DFT results

Within r²SCAN with HSE06 band edges, Cs on Na's site in CsNa8B21O36 (space group I-4) (site 8g at 0.17 0.21 0.26, in the growth that favours it most) is found to have a formation energy ΔEf with the Fermi level at the center of the bandgap of 1.06 eV.
F on S's site in SiSeS (space group C2/m) (in the growth that favours it most) was studied in r²SCAN+rVV10 with HSE06 band edges, where its formation energy ΔEf with the Fermi level at the center of the bandgap equals 1.73 eV.
Interstitial F in hexagonal La2O3 (space group P-3m1) (in the growth that favours it most) was studied in r²SCAN with HSE06 band edges, where its formation energy ΔEf with the Fermi level at the center of the bandgap equals 0.31 eV.
Within r²SCAN+rVV10 with HSE06 band edges, K on Ba's site in Ba2SiSe4 (space group P21/m) (site 2e at 0.3 0.25 0.58, in the growth that favours it most) (remark: further charges may be stable) is found to have a formation energy ΔEf with the Fermi level at the center of the bandgap of -0.60 eV.
F on Te's site in AuAlTe2 (space group Ibam) (in the growth that favours it most) was studied in r²SCAN+rVV10 with HSE06 band edges, where its formation energy ΔEf with the Fermi level at the center of the bandgap equals 2.26 eV.
Within r²SCAN with HSE06 band edges, O on N's site in CuPN2 (space group I-42d) (in equilibrium with the phases into which the crystal would decompose) is found to have a formation energy ΔEf with the Fermi level at the center of the bandgap of 1.93 eV.
Within r²SCAN with HSE06 band edges, Br on S's site in BiCdS2Br (space group C2/m) (site 4i at 0.08 0 0.76, in the growth that favours it most) is found to have a formation energy ΔEf with the Fermi level at the center of the bandgap of 0.04 eV.
The V_Si defect in Cu2HgSiTe2S2 (space group C2) (under the most favorable growth conditions for the defect) was studied in r²SCAN with HSE06 band edges, where its formation energy ΔEf with the Fermi level at the center of the bandgap equals 2.11 eV.
Within r²SCAN with HSE06 band edges, Se on N's site in Zr2N2Se (space group P63/mmc) (in the growth that favours it most) is found to have a formation energy ΔEf with the Fermi level at the center of the bandgap of 2.43 eV.
The La_Ca defect in BaCaMgAsP (space group Cmc2_1) (under the most favorable growth conditions for the defect) was studied in r²SCAN+rVV10 with HSE06 band edges (remark: further charges may be stable), where its formation energy ΔEf with the Fermi level at the center of the bandgap equals -0.02 eV.
Within r²SCAN+rVV10 with HSE06 band edges, the Br_Se defect in Sr2Ge2Se5 (space group P2_1/c) (4e (0.32, 0.51, 0.29), under optimal growth conditions for forming this defect) (remark: further charges may be stable) is found to have a formation energy ΔEf with the Fermi level at the center of the bandgap of 0.17 eV.
Te on Sb's site in MgAgSb (space group I-4c2) (in the growth that favours it most) was studied in r²SCAN with HSE06 band edges (remark: further charges may be stable), where its formation energy ΔEf with the Fermi level at the center of the bandgap equals 0.92 eV.
Within r²SCAN+rVV10 with HSE06 band edges, the S_N defect in C9H5N3 (space group P2_1/c) (Wyckoff position 4e at (0.38, 0.67, 0.72), chemical potentials fixed by the host's decomposition products) is found to have a formation energy ΔEf with the Fermi level at the center of the bandgap of 1.20 eV.
Within r²SCAN with HSE06 band edges, the Zr_Y defect in scheelite-type yttrium vanadate (under the most favorable growth conditions for the defect) (remark: further charges may be stable) is found to have a formation energy ΔEf with the Fermi level at the center of the bandgap of -0.43 eV.
Within r²SCAN+rVV10 with HSE06 band edges, S vacancy in galena (PbS) (space group Fm-3m) (in the growth that favours it most) (remark: further charges may be stable) is found to have a formation energy ΔEf with the Fermi level at the center of the bandgap of 0.73 eV.
The P_N defect in pyrite platinum dinitride (in equilibrium with the host's decomposition products) was studied in r²SCAN with HSE06 band edges, where its formation energy ΔEf with the Fermi level at the center of the bandgap equals 1.28 eV.
The H_i defect in ordered Mg0.25Cd0.75Te (space group P-43m) (under the most favorable growth conditions for the defect) was studied in r²SCAN+rVV10 with HSE06 band edges, where its formation energy ΔEf with the Fermi level at the center of the bandgap equals 2.08 eV.
The Mg_Y defect in Ba2YGaTe5 (space group Cmc2_1) (under the most favorable growth conditions for the defect) was studied in r²SCAN+rVV10 with HSE06 band edges, where its formation energy ΔEf with the Fermi level at the center of the bandgap equals 0.62 eV.
Within r²SCAN with HSE06 band edges, F on O's site in Ba3Zr2O7 (space group I4/mmm) (site 4e at 0 0 0.31, in the growth that favours it most) (remark: further charges may be stable) is found to have a formation energy ΔEf with the Fermi level at the center of the bandgap of -1.29 eV.
C on P's site in CuPt-ordered InGaP2 (space group R3m) (site 3a at 0 0 0.62, in the growth that favours it most) was studied in r²SCAN with HSE06 band edges, where its formation energy ΔEf with the Fermi level at the center of the bandgap equals 1.73 eV.
Within r²SCAN with HSE06 band edges, the As_Si defect in orthorhombic dibarium silicate (under the most favorable growth conditions for the defect) is found to have a formation energy ΔEf with the Fermi level at the center of the bandgap of 0.18 eV.
O vacancy in SmBO3 (space group P-1) (site 2i at 0.03 0.03 0.77, in the growth that favours it most) was studied in r²SCAN with HSE06 band edges (remark: further charges may be stable), where its formation energy ΔEf with the Fermi level at the center of the bandgap equals 0.78 eV.
Within r²SCAN with HSE06 band edges, the Li_Mg defect in Bi2Mg4O9 (space group P-3c1) (site 4d, (x, y, z) = (1/3, 2/3, 0.31), μi set by the compound's decomposition phases) is found to have a formation energy ΔEf with the Fermi level at the center of the bandgap of 1.36 eV.
The As_Ga defect in luzonite-type In0.75Ga0.25As (space group P-43m) (under the most favorable growth conditions for the defect) was studied in r²SCAN+rVV10 with HSE06 band edges, where its formation energy ΔEf with the Fermi level at the center of the bandgap equals 1.15 eV.